Task: estimate the HSE06 hybrid DFT result for FrRbH2 (space group P4/mmm).
Answer: calculated band gap 2.79 eV

Q: What does r2SCAN+D3(BJ) give for orthorhombic lithium tetraselenophosphate (space group Pmn21, No. 31) (pressure: 6 GPa)?
A: The calculated band gap is 2.30 eV.

Q: What does HSE06 hybrid DFT give for monoclinic SnInTe3 (space group C2/m, No. 12)?
A: The calculated band gap is 0.00 eV.

Task: estimate the HSE06 hybrid DFT result for Al3Sn2F17 (space group C2/c).
Answer: calculated band gap 6.55 eV

Q: What does evGW0@r2SCAN give for LiSn2Cl5 (space group P1)?
A: The calculated band gap is 4.03 eV.

Task: estimate the HSE06 hybrid DFT result for orthorhombic ZrHfAs2Te2 (space group Imm2, No. 44).
Answer: calculated band gap 0.00 eV

Task: estimate the HSE06+D3(BJ) result for InSbS3 (space group Cmc21) (+1.2% uniaxial strain along [010]).
Answer: calculated band gap 1.07 eV

Q: What does r2SCAN+rVV10 give for NdSb (space group P4/mmm) (remark: 4f levels left out)?
A: The calculated band gap is 0.00 eV.